| Formula | Symmetry | Functional | Result |
|---|---|---|---|
| Hg | I4/mmm, #139 | optB88-vdW | cell volume V (2 atoms) 57.84 Å³; volume per atom 28.92 Å³ |
| half-Heusler ErPdSb | - | MS-B86bl | unit cell volume 279.6 Å³; number of formula units Z 4; volume per atom 23.30 Å³ |